Simulation summary

With BEEF-vdW, we obtain for CaLiScIn [F-43m] a lowest optical phonon at the zone centre (negative if imaginary) of 77.36 cm⁻¹.